Crystal & Symmetry & Method & Remark & Energy of mixing from RbKNa2Se2 and RbKNa2S2 in the P4mm structure [meV/atom] \\
\hline
ordered Rb$_{0.5}$K$_{0.5}$NaSe$_{0.5}$S$_{0.5}$ & #44 & ωB97X & doubtful: it includes the strain energy of another functional's geometry & 4.603 \\